DFT results

- PdNiPtSi2 (Pmc21): r²SCAN volume of the conventional unit cell 132.4 Å³, number of formula units Z 2
- rhombohedral Al2ScCON (R-3m, #166): r²SCAN volume of the conventional unit cell (hexagonal axes, 36 atoms) 400.3 Å³
- monoclinic InSc2Cl5F2 (C2/m, #12): r2SCAN+rVV10 volume of the conventional unit cell (Z = 4) 937.6 Å³, volume per atom 23.44 Å³
- hexagonal YLa2Te3 (P-62m, #189): r²SCAN volume of the conventional unit cell (6 atoms) 199.1 Å³
- orthorhombic PtCo (Pmma, #51): MEAM (force field) volume of the conventional unit cell 54.06 Å³, number of atoms in the cell 4
- orthorhombic ordered LaAs0.5Sb0.5 (Imma, #74): PET-OMAD-S (machine-learned potential) volume of the conventional unit cell (32 atoms) 1009 Å³, volume per atom 31.53 Å³
- CeMoO4Cl (Pc): r2SCAN+D3 (remark: D3 may have made this false) volume of the conventional unit cell 435.1 Å³, number of atoms in the cell 28
- Ba2Au (Fm-3m): r²SCAN volume of the conventional unit cell (Z = 4) 498.8 Å³
- tetragonal Ga2CoFe (P4/mmm, #123): r²SCAN volume of the conventional unit cell (Z = 1) 48.24 Å³
- orthorhombic Ti2RhGaLi2O8 (P212121, #19): r²SCAN volume of the conventional unit cell 572.9 Å³, number of atoms in the cell 56, volume per atom 10.23 Å³
- tetragonal OsKO4 (I41/a, #88): HSE06 volume of the conventional unit cell 428.4 Å³, number of formula units Z 4
- zinc-blende ZnS: Stillinger-Weber (force field) volume of the conventional unit cell 158.0 Å³, number of atoms in the cell 8